Calculated properties

ThCr2Si2-type LaCo2P2 by r2SCAN -> La 5d PDOS per atom integrated over occupied states 2.2, La 4f PDOS per atom integrated over occupied states 0.2, lanthanum 4f band centre (filled states only, Fermi level at zero) -1.88 eV, Co 3d PDOS per atom integrated over occupied states 8.0, cobalt 3d band centre (filled states only, Fermi level at zero) -2.29 eV, P 3p PDOS per atom integrated over occupied states 3.7
zero-dimensional perovskite Cs4PbBr6 by r2SCAN -> formation energy -1.80 eV per atom
trigonal LiSrPuCl6 (space group P-31c, trigonal) by r2SCAN+rVV10 -> energy above the convex hull 59 meV per atom, atomization energy per atom 4.19 eV per atom, calculated density 3.71 g cm⁻³, ΔEf with SOC -2.497 eV per atom
orthorhombic Hf4CuGa3 (space group Pmm2, orthorhombic) by r2SCAN -> Hf 5d contribution to N(EF) in states per eV per Hf atom 1.07, Cu 3d contribution to N(EF) in states per eV per Cu atom 0.24, Ga 4s contribution to N(EF) in states per eV per Ga atom 0.010, Ga 4p contribution to N(EF) in states per eV per Ga atom 0.23
tetragonal NaSr2AsO (space group P4/mmm, tetragonal) by r2SCAN+rVV10 -> formation energy -1.84 eV per atom
cubic Cd3BeSe4 (space group P-43m, cubic) by r2SCAN -> Kurtz–Perry effective second-harmonic generation coefficient dKP 16.0 pm/V, largest second-harmonic generation d coefficient for all-parallel polarisations 21.9 pm/V, optical index n 2.512, Miller's ratio 0.107 pm/V
trigonal K3Li2CuF9 (space group P-3m1, trigonal) by HSE06 -> calculated spin-resolved band gap (one channel) 4.51 eV
SrMoS4 (space group I41/a) by LDA+U -> C13 35.05 GPa, C33 60.75 GPa, C44 13.74 GPa, VRH Poisson's ratio 0.384, longitudinal wave velocity of the polycrystalline aggregate 4.075 km/s, aggregate shear-wave velocity VS 1.769 km/s
Hf5RuRh4, (110)-oriented slab, slab thickness of about 9 Å by PBEsol -> E_vac − EF 4.16 eV
cubic Ca6Si2O (space group Fm-3m, cubic) by HSE06 + spin-orbit coupling -> Seebeck coefficient S of the undoped material at 600 K -463 μV K⁻¹, Seebeck coefficient S of the undoped material at 900 K -325 μV K⁻¹
MgPtO3 (space group R3c) by r2SCAN -> peak electromechanical coupling k² of the shear thickness mode 1.2 %, maximum effective transverse piezoelectric coefficient e31,f 0.47 C/m², highest piezoelectric harvester figure of merit 2.0 GPa
orthorhombic KVOF3 (space group Pnma, orthorhombic) by r2SCAN+U shifted to the HSE06 gap -> zero-frequency electronic refractive index 1.57, high-frequency relative permittivity 2.48, refractive index at 589 nm 1.59, Δn (long-wavelength limit) 0.241, Δn at 589 nm 0.258, Abbe's number 48
tetragonal Ca5Pt2In (space group I4/mcm, tetragonal) by r2SCAN -> real part of the dielectric function at 633 nm -6.1, imaginary permittivity ε″ at 633 nm 14
Na2OsO5(O2) (space group P21) by r2SCAN -> shortest O–O bond length 1.21 Å, Os–O nearest-neighbor distance 1.73 Å, Na–O nearest-neighbor distance 2.27 Å
Y7Pt2Se2 (space group Imm2), (011) surface, ending in Y over Y and Se by r2SCAN -> E_vac − EF 2.79 eV
Sr5Mo2N7 (space group P-1), N vacancy, site 2i at 0.47 0.35 0.42, in the growth that favours it most by r2SCAN with HSE06 band edges (remark: further charges may be stable) -> formation energy in the +1 charge state with the Fermi level at the valence band maximum 0.36 eV, formation energy in the 0 charge state with the Fermi level at the valence band maximum 1.86 eV
La2NiN (space group Cmcm) by r2SCAN (remark: metallic, and in good metals electrons carry most of the heat) -> B/G 2.26, longitudinal speed of sound 4.27 km/s, shear sound velocity 2.25 km/s, Debye-averaged speed of sound 2.52 km/s, θ_Debye 274 K, theoretical minimum κL 0.65 W m-1 K-1
tetragonal SrPt2Al2 (space group I4/mmm, tetragonal) by r2SCAN -> modulus of rigidity 34.5 GPa, Young modulus 92.5 GPa, Poisson coefficient 0.34, calculated density 8.91 g cm⁻³, bulk modulus −V(∂P/∂V) 96.8 GPa, universal anisotropy index A^U 0.24
tetragonal AgCd2InS4 (space group I-42m, tetragonal), conduction electrons by r2SCAN + spin-orbit coupling -> S at carrier concentration 1e+18 cm⁻³ and T = 600 K -345 μV K⁻¹, S at carrier concentration 1e+19 cm⁻³ and T = 600 K -164 μV K⁻¹, S at carrier concentration 1e+20 cm⁻³ and T = 600 K -53 μV K⁻¹
rhombohedral FrRhF6 (space group R-3, rhombohedral) by HSE06 -> volume per atom 20.3 A^3/atom
trigonal Ti3O(0001)/cubic CsBr(100) junction by r2SCAN+rVV10 (remark: this method failed a lab check: work of separation) -> work of separation 0.901 J/m^2
chalconatronite (Na2Cu(CO3)2·3H2O) by r2SCAN+rVV10 -> energy above the convex hull 13 meV per atom, atomization energy per atom 4.44 eV per atom, calculated density 2.41 g cm⁻³; vs experimental value: density = 2.27 g/cm³ (chalconatronite, measured specific gravity)
rhombohedral VMoO2 (space group R-3m, rhombohedral) by SevenNet-l3i5 (machine-learned potential) -> min. optical phonon freq. at Γ (imag. as negative) -305.0 1/cm
tetragonal GeO2, strained +4.5% in shear between [001] and [100] by PBEsol -> min. optical phonon freq. at Γ (imag. as negative) 146.2 1/cm